First-principles data

Calculations on LaIrPtIn5 (space group Imm2) with DFT-r2SCAN yield an ω_p of 4.31 eV, an rms Fermi velocity ⟨v_F²⟩^(1/2) of 7.58 ×10⁵ m/s, a bulk resistivity × electron mean free path of 21.4 ×10⁻¹⁶ Ω m², a minimum plasma frequency of 3.84 eV, an ω_p,max of 4.60 eV and a resistivity scaling figure of merit ρλ for the best axis of 17.9 ×10⁻¹⁶ Ω m².
With DFT-r2SCAN, we obtain for monoclinic Cs₂S₄SrZn₂ (space group C2/m, No. 12) a cell parameter a of 15.92 angstrom, a cell parameter along the b axis of 4.121 angstrom, a lattice parameter c of 8.221 angstrom, a mass density of 4.010 g/cm³, an average nearest-neighbor distance of 2.652 angstrom and an angle between the a and c axes of the conventional cell of 109.9 °.
With r2SCAN+rVV10, we obtain for hexagonal Cs₂NaSb (space group P6₃/mmc, No. 194) a hull distance of 0.0 meV per atom, a cohesion energy of 1.95 eV per atom, a mass density of 3.84 g/cm³ and a heat of formation with spin-orbit effects included of -0.576 eV per atom.
Calculations on a CdGeAs₂(110)/AgGaSe₂(110) junction with r2SCAN+rVV10 with dielectric-dependent hybrid r2SCAN band edges (remark: not checked against measurements) yield a valence band lineup (CdGeAs₂ measured from AgGaSe₂) of 0.72 eV and a conduction band lineup (CdGeAs₂ measured from AgGaSe₂) of -0.43 eV.
Calculations on monoclinic N₅Nb₃TaV (space group Cm, No. 8) (-2% biaxial strain parallel to (001)) with PET-OMAD-S (machine-learned potential) yield a strain energy of 17.27 meV per atom and a direction-averaged in-plane stress σ_ip (positive for tension) of -14.09 GPa.
Calculations on rhombohedral C₆InLu₃N₁₂ (space group R3, No. 146) with DFT-r2SCAN yield a formation energy from the elements of -0.7 eV per atom.
Calculations on trigonal CMg (space group P-3m1, No. 164) with r2SCAN+rVV10 yield a net spin moment of 0.0 μ_B/atom.
Calculations on tetragonal Co₂Y (space group I4₁/amd, No. 141) with DFT-r2SCAN yield a mass density of 6.58 g/cm³, a cohesion energy of 4.58 eV per atom and a Fermi-level density of states of 0.734 per eV per atom.